Calculated properties

When Cs3RbK2Cl6 (space group C2/m) is calculated with HSE06, the calculated least direct gap is 6.32 eV and the calculated band gap with spin-orbit coupling is 6.28 eV.